DFT results

Formula, Space group, Case, Functional, Electron-phonon coupling constant λ, Electrons' mean free path at 300 K [nm]
TaMo2, Cmmm, -, DFT-PBEsol, 0.244, 18.56
VW, Cmmm, -, DFT-r2SCAN, 0.465, 7.858
orthorhombic Ti-Pd-Cu compound TiPdCu₂, Pmmn, at the lattice parameters of TiPdAu₂, DFT-r2SCAN, 0.540, 3.213
orthorhombic Ta₂HfCN₂, Immm, -, DFT-r2SCAN, 0.852, 4.285
cubic Ti-Ta-Mo-Ir compound TiTaMoIr, F4̄3m, -, DFT-r2SCAN, 0.157, 23.27
orthorhombic Sc-Pt-Ni-Cu compound ScPtNiCu, Pmmm, -, DFT-r2SCAN, 0.120, 27.06
hexagonal titanium arsenide TiAs, P6₃/mmc, +3% [112̄0] uniaxial strain, DFT-PBEsol, 0.178, 7.145
cubic W-Nb compound WNb, Fd3̄m, at the lattice parameters of TaNb, DFT-r2SCAN, 0.556, 8.257
orthorhombic W-Nb compound W₂Nb, Cmmm, at the lattice parameters of W₂Mo, DFT-r2SCAN, 0.200, 24.03
orthorhombic zirconium molybdenum silicide Zr₂MoSi₆, C222, -, DFT-r2SCAN, 0.285, 11.99
orthorhombic Ti-W-Al compound Ti₂WAl₅, Pmm2, -, DFT-r2SCAN, 0.496, 5.006